Task: estimate the DFT-LDA result for NaPt3B (P6/mmm).
Answer: volume of the conventional unit cell 143.3 Å³ and number of formula units Z 2

Q: What does r²SCAN give for La3Co (Pnma)?
A: The unit-cell volume is 479.0 Å³, the number of formula units Z is 4 and the volume per atom is 29.94 Å³.

Task: estimate the PBE+D3(BJ) result for HfTiS4 (P2/m).
Answer: volume of the unit cell 118.8 Å³ and number of formula units Z 1

Task: estimate the DFT-LDA result for ScTiPd3Au4 (Cm).
Answer: unit cell volume (18 atoms) 280.1 Å³

Q: What does GGA-PBEsol give for In2AuSb3 (P-3m1)?
A: The unit cell volume (6 atoms) is 155.9 Å³ and the volume per atom is 25.99 Å³.

Task: estimate the HSE result for Sr2YScNi4Zn2 (C222).
Answer: cell volume 403.8 Å³ and number of atoms in the cell 20

Task: estimate the HSE result for CoGeSTe (Cm).
Answer: unit cell volume 314.2 Å³ and number of atoms in the cell 16

Task: estimate the r²SCAN result for Li3CuGa2Al2Ge8N16 (P1).
Answer: volume of the conventional unit cell (32 atoms) 349.4 Å³